Simulation summary

[r2SCAN] ScZnAl2 in Cmcm: lightness (L*) = 81, CIE a* = -1, b* value = 5, chroma C* = 5
[r2SCAN+rVV10] Cs₃GaTe₄ in Imm2: lightness (L*) = 49, CIE a* = -3, b* value = 2, chroma C* = 4
[r2SCAN] Ti₃NbC₂P₂ in P3m1: lightness (L*) = 75, CIE a* = -1, b* value = 1, chroma C* = 1
[r2SCAN] PdPtSi₂ in P2₁/m: lightness (L*) = 72, CIE a* = 1, b* value = -3, chroma C* = 4